Ta2Fe5Al (I41/amd) was studied in r2SCAN, where its cohesive energy equals 5.43 eV atom⁻¹.
Ni3CdInS2 (R-3m) was studied in r2SCAN, where its cohesive energy equals 3.78 eV atom⁻¹ and its DOS(EF) equals 0.462 per eV per atom.
Within r2SCAN, Ca4LaSbTe4 (Cmcm) is found to have a cohesive energy of 4.21 eV atom⁻¹.
ZrTi2 (P6/mmm) was studied in r2SCAN, where its cohesive energy equals 4.98 eV atom⁻¹.